Computed values

DFT-PBEsol run on Zr4CuO2 in Cmcm finished: conventional cell volume (28 atoms) = 413.8 Å³